First-principles data

Calculations on trigonal SrAlGeH (space group P3m1, No. 156) with DFT-LDA yield a cell volume V of 73.00 Å³, a number of formula units Z of 1 and a volume per atom of 18.25 Å³.

Calculations on orthorhombic FrCaI3 (space group Cmcm, No. 63) with r2SCAN+rVV10 yield a cell volume V (Z = 4) of 878.6 Å³.

With PET-OMat (a learned potential that was trained on PBE), at its own relaxed structure and not DFT's, we obtain for γ-indium monoselenide a cell volume V (hexagonal axes) of 395.4 Å³, a number of atoms in the cell of 12 and a volume per atom of 32.95 Å³.

With DFT-LDA, we obtain for cubic PdIn (space group Pm-3m, No. 221) a cell volume V of 33.01 Å³, a number of formula units Z of 1 and a volume per atom of 16.50 Å³.